CuZn2Ga8 (space group P4/mmm) by r²SCAN => zz component of the Cu electric-field-gradient tensor in its principal axis system -0.47 ×10²¹ V/m², EFG asymmetry parameter η at the Cu site 0.00, magnitude of the Cu quadrupole coupling constant 2.51 MHz, highest zero-field quadrupole resonance frequency of the Cu nuclei 1.25 MHz, zz component of the Zn electric-field-gradient tensor in its principal axis system 1.03 ×10²¹ V/m², EFG asymmetry parameter η at the Zn site 0.00